DFT results

compound  space group  system  method  r2SCAN resistivity of a square wire of width 8 nm at 300 K, including any spin-orbit correction [μΩ cm]
Ca₃Ga₄C₆  P6/mmm, no. 191  spin-orbit: if heavy  DFT (r2SCAN)  25.6